| formula | symmetry | functional | result |
|---|---|---|---|
| TiTeSe | P3m1 | r2SCAN+rVV10 | exfoliation energy 21.6 meV/Å² |
| C5H8NO8PSr2 | P-1 | r2SCAN+rVV10 | exfoliation energy 23.1 meV/Å²; exfoliation energy 22 meV/atom; layer ionisation energy 6.19 eV; layer electron affinity 1.25 eV |